Calculated properties

Ni3CuAl2 [P3m1] by MACE-MPA-0 (machine-learned potential) → ΔH_f -0.20 eV per atom
RbBe2F5 [C2] by r2SCAN → C46 -5.3 GPa